Pb2Sn2S3Se [P4mm] | HISS+SOC | calculated band gap: 0.25 eV
Cd4Zn3S5Te2 [R3m] | HISS | calculated band gap: 0.85 eV